Simulation summary

Task: estimate the r2SCAN result for Nb6MoRu in Pm-3.
Answer: shortest Nb–Nb distance 2.57 Å, dNN(Nb–Ru) 2.89 Å and dNN(Nb–Mo) 2.90 Å